DFT results

At the PBEsol level, the (110) surface of Nb2Ru3Al (P4/mmm) (8.7 Å film) (remark: doubtful) shows a DOS within ~0.2 eV of EF of 0.532 states/eV per atom.
At the BEEF-vdW level, the Ti5Si(100) surface (Cmmm) (7.8-Å-thick slab) shows a DOS within ~0.2 eV of EF of 1.345 states/eV per atom.
At the v2-sregTM level, Mg2Ni4AsP3 (Amm2) ([100]–[001] shear strain: +5.4%) shows a DOS within ~0.2 eV of EF of 0.435 states/eV per atom.
At the r2SCAN level, dimagnesium germanide (P4/nmm) shows a DOS within ~0.2 eV of EF of 0.254 states/eV per atom and an energy relative to the Fm-3m phase of 128.3 meV/atom.
According to PBEsol, Pt2CuAl3 (P-3m1) has a DOS within ~0.2 eV of EF of 0.214 states/eV per atom, a Voigt–Reuss–Hill shear modulus of 55.16 GPa, a Young's modulus E in the Hill approximation of 149.8 GPa, an elastic stiffness coefficient c11 of 279.0 GPa, an elastic stiffness coefficient c12 of 138.2 GPa and an elastic stiffness coefficient c13 of 112.5 GPa.
At the r2SCAN level, Nb2W2RuC5 (P3m1) shows a DOS within ~0.2 eV of EF of 0.340 states/eV per atom.
According to WC, cadmium(II) oxide (Pm-3m) has a DOS within ~0.2 eV of EF of 0.284 states/eV per atom, a Fermi velocity averaged over the Fermi surface of 1.594 10⁵ m/s and a relative energy vs. the wurtzite polymorph of 327.1 meV/atom.
At the rMS-RPBEl level, Nb5Pd2 (I4/mmm) shows a DOS within ~0.2 eV of EF of 0.890 states/eV per atom.
According to MS2, NiPS (P3m1) has a DOS within ~0.2 eV of EF of 0.342 states/eV per atom and a Fermi velocity averaged over the Fermi surface of 6.704 10⁵ m/s.
At the HSE06 level, Zr3NbFe2 (P4/mmm) shows a DOS within ~0.2 eV of EF of 0.464 states/eV per atom, a Voigt–Reuss–Hill shear modulus of 80.66 GPa, a Young's modulus E in the Hill approximation of 204.7 GPa, an elastic stiffness coefficient c11 of 291.5 GPa, an elastic stiffness coefficient c12 of 74.07 GPa and an elastic stiffness coefficient c13 of 98.74 GPa.
According to r2SCAN, a (110) film of NbMo (about 9 Å thick, with W for the outermost Nb) (remark: doubtful) has a DOS within ~0.2 eV of EF of 0.615 states/eV per atom.
According to WC, the Mg3PtAu2(110) surface (P4/mmm) (4.5-Å-thick slab) (remark: doubtful) has a DOS within ~0.2 eV of EF of 0.435 states/eV per atom.
At the r2SCAN+rVV10 level, a sheet of Co2AsTe2 (two layers, turned 180°, Te over Te) shows a DOS within ~0.2 eV of EF of 0.444 states/eV per atom and a bilayer binding energy of 0.251 J m⁻².
At the LDA level, ZrTaSnSe6 (P3m1) shows a DOS within ~0.2 eV of EF of 0.306 states/eV per atom.
According to r2SCAN, HfPdNiAl (P6_3mc) has a DOS within ~0.2 eV of EF of 0.553 states/eV per atom and an energy relative to the P-3m1 phase of 13.73 meV/atom.
When Fe2O3 (R-3c) is measured, the ordered moment is 4.9 μB (α, for Fe, 4.2 K). At the PBEsol level, hematite (iron sesquioxide) shows a DOS within ~0.2 eV of EF of 0.799 states/eV per atom, a spin polarization ratio near the Fermi energy of -98.01 % and a highest spin moment of any atom of 0.933 μ_B.
At the SOGGA11 level, Ni3Co7 (C2/m) (in the Ni3Cu7 lattice) shows a DOS within ~0.2 eV of EF of 1.191 states/eV per atom, a spin polarization ratio near the Fermi energy of -71.54 % and a highest spin moment of any atom of 1.657 μ_B.
According to BLYP, copper(II) oxide (P4_2/mmc) has a DOS within ~0.2 eV of EF of 0.553 states/eV per atom, a Fermi velocity averaged over the Fermi surface of 2.945 10⁵ m/s, an isotropically averaged Drude plasma energy of 3.493 eV, a basal-plane Drude plasma energy ħω_p of 2.922 eV, an ωp ∥ c of 4.420 eV and a ρ0λ averaged over transport directions of 13.17 10⁻¹⁶ Ω m².
According to r2SCAN, the RuIrCu(100) surface (P4/nmm) (10.7-Å-thick slab) has a DOS within ~0.2 eV of EF of 0.896 states/eV per atom.
According to SG4, Ta3Ga (Pm-3n) has a DOS within ~0.2 eV of EF of 1.401 states/eV per atom.
According to r2SCAN, TiIrRuSn (I-4m2) has a DOS within ~0.2 eV of EF of 0.297 states/eV per atom and a Fermi velocity averaged over the Fermi surface of 6.123 10⁵ m/s.
At the PBEsol level, the MoCo2Pt(100) surface (I-4m2) (3.7-Å-thick slab) (remark: doubtful: this method may have relaxed the cell to another structure than the given one) shows a DOS within ~0.2 eV of EF of 1.300 states/eV per atom, a spin polarization ratio near the Fermi energy of -30.15 % and a highest spin moment of any atom of 1.340 μ_B.
At the AM05 level, Mo2Rh3Ag3 (Amm2) shows a DOS within ~0.2 eV of EF of 0.938 states/eV per atom.
At the mBEEF level, AlIn2Se2P2 (C2/m) shows a DOS within ~0.2 eV of EF of 0.301 states/eV per atom.
According to PBEsol, In2GaAsBi2 (Imm2) (in the In2GaAsSb2 lattice) has a DOS within ~0.2 eV of EF of 0.100 states/eV per atom.
According to r2SCAN+rVV10, Fe5Ge (P4/mmm) has a DOS within ~0.2 eV of EF of 0.510 states/eV per atom, a spin polarization ratio near the Fermi energy of -31.57 % and a highest spin moment of any atom of 2.876 μ_B.
At the PBEsol+D3(BJ)+SOC level, AgInGa5 (P4/mmm) (under biaxial strain of +2.4% in the (110) plane) shows a DOS within ~0.2 eV of EF of 0.361 states/eV per atom.
At the PBEsol level, In4BiS3 (I4/mmm) shows a DOS within ~0.2 eV of EF of 0.366 states/eV per atom.
At the HSE06 level, VRh (P4/mmm) (+2.25% shear strain between [110] and [001]) shows a DOS within ~0.2 eV of EF of 0.773 states/eV per atom, a Fermi velocity averaged over the Fermi surface of 5.983 10⁵ m/s, an E_strain of 2.858 meV/atom and a shearing stress (τ) of 2.876 GPa.
According to PBEsol, Sc4RuCo (I422) (pressure: 4 GPa) has a DOS within ~0.2 eV of EF of 1.022 states/eV per atom.
According to PBEsol, the SrHfPt(100) surface (P4/nmm) (4.7-Å-thick slab) has a DOS within ~0.2 eV of EF of 0.899 states/eV per atom.
At the SCAN level, B2 TiRu (Pm-3m) (+1.5% uniaxial deformation along [111], cell otherwise fixed) shows a DOS within ~0.2 eV of EF of 0.209 states/eV per atom, a Fermi velocity averaged over the Fermi surface of 7.519 10⁵ m/s, an E_strain of 3.574 meV/atom and a longitudinal stress in uniaxial tension (+) or compression (−) of 5.243 GPa.